Computed values

La5SbTe4 (space group R-3m); r2SCAN+rVV10; volume of the conventional unit cell (hexagonal axes, 30 atoms): 1018 Å³
BaSrZr2O6 (space group Fm-3m); PET-OMat-S (machine-learned potential); volume of the conventional unit cell: 594.9 Å³; number of atoms in the cell: 40; volume per atom: 14.87 Å³
NbHfN₂ (space group P6̄m2, no. 187); DFT (r2SCAN); volume of the conventional unit cell (Z = 1): 45.35 Å³
orthorhombic zinc tin nitride (space group Pna2₁, no. 33); DFT (PBE); volume of the conventional unit cell (16 atoms): 221.5 Å³
SiWO₅ (space group Amm2, no. 38); MACE-MPA-0 (machine-learned potential); volume of the conventional unit cell: 168.2 Å³; number of formula units Z: 2; volume per atom: 12.01 Å³
MgZnO2 (space group Pmmn); rigid-ion Morse (force field); volume of the conventional unit cell: 74.30 Å³; number of formula units Z: 2
Zn₄Pd₁₃La₆ (space group Im3̄m, no. 229); DFT (r2SCAN); volume of the conventional unit cell (46 atoms): 916.8 Å³
Pd3TeS3Se2 (space group P3m1); vdW-DF2; volume of the conventional unit cell: 201.0 Å³; number of atoms in the cell: 9
GaInAs₂ (space group Cm, no. 8); PET-OMat-S (machine-learned potential); volume of the conventional unit cell: 638.0 Å³; number of formula units Z: 6
AlNiMoNb (space group F4̄3m, no. 216); DFT (r2SCAN); volume of the conventional unit cell (16 atoms): 235.3 Å³
PbCa₃Se₄ (space group Pmmm, no. 47); r2SCAN+SOC; volume of the conventional unit cell (Z = 1): 216.8 Å³
Mg3Mo (space group P4/nmm); DFT (r2SCAN); volume of the conventional unit cell: 994.6 Å³; number of atoms in the cell: 48; volume per atom: 20.72 Å³
NiCrLi₂O₄ (space group Imma, no. 74); PBE+U; volume of the conventional unit cell: 286.1 Å³; number of atoms in the cell: 32
FeSc₂Mg₃ (space group P4/mmm, no. 123); r2SCAN-L; volume of the conventional unit cell: 119.2 Å³; number of atoms in the cell: 6
YBiAl2O6 (space group I-42m); rVV10+U; volume of the conventional unit cell: 215.4 Å³; number of atoms in the cell: 20; volume per atom: 10.77 Å³
ZnBeIr₂Co₂Ti₂ (space group R3̄m, no. 166); DFT (r2SCAN); volume of the conventional unit cell (hexagonal axes): 302.6 Å³; number of atoms in the cell: 24
GdSb8(BF4)7F36 (space group Pm); r2SCAN+rVV10; volume of the conventional unit cell (Z = 1): 1030 Å³
Bi₈O₈Te₃Se (space group C2/m, no. 12); DFT (PBEsol); volume of the conventional unit cell: 779.1 Å³; number of atoms in the cell: 40; volume per atom: 19.48 Å³
Cd2TeSe (space group Cm); DFT-LDA; volume of the conventional unit cell: 475.0 Å³; number of formula units Z: 4
WZrN₂ (space group Imm2, no. 44); DFT (PBE); volume of the conventional unit cell (Z = 2): 89.89 Å³; volume per atom: 11.24 Å³
LaCr4Cu3O12 (space group Immm); PBE+U; volume of the conventional unit cell: 412.8 Å³; number of formula units Z: 2
In₂Ru₂Mg₃ (space group R3̄m, no. 166); hybrid DFT (HSE06); volume of the conventional unit cell (hexagonal axes, 21 atoms): 375.4 Å³
Sb₂STe₂ (space group P2/m, no. 10); SevenNet-0+D3(BJ) (machine-learned potential); volume of the conventional unit cell: 289.0 Å³; number of atoms in the cell: 10
ReScSi (space group P6̄2m, no. 189); DFT (PBE); volume of the conventional unit cell: 143.6 Å³; number of atoms in the cell: 9
C₆Br₆ (space group P2₁/c, no. 14); PET-OMAD-S+D3(BJ) (machine-learned potential); volume of the conventional unit cell: 461.3 Å³; number of atoms in the cell: 24
InPbLi₂ (space group Fm3̄m, no. 225); DFT (PBE); volume of the conventional unit cell (Z = 4): 343.3 Å³; volume per atom: 21.46 Å³
Zn2TiSe2S2 (space group Fmm2); PET-OMat-S (machine-learned potential); volume of the conventional unit cell (Z = 4): 676.6 Å³; volume per atom: 24.16 Å³
Au7Sn2C (space group P-3); DFT (r2SCAN); volume of the conventional unit cell (Z = 2): 403.8 Å³
TiZr₂Te₆ (space group P3̄m1, no. 164); rVV10; volume of the conventional unit cell: 271.4 Å³; number of atoms in the cell: 9
In₂Zn₂MgSe₆ (space group P1, no. 1); MACE-MPA-0 (machine-learned potential); volume of the conventional unit cell (11 atoms): 302.4 Å³
NiMgO₂ (space group R3̄m, no. 166); DFT-LDA; volume of the conventional unit cell (hexagonal axes): 105.7 Å³; number of atoms in the cell: 12; volume per atom: 8.810 Å³
manganese telluride (MnTe) (space group F4̄3m, no. 216); DFT (PBEsol); volume of the conventional unit cell (Z = 4): 243.5 Å³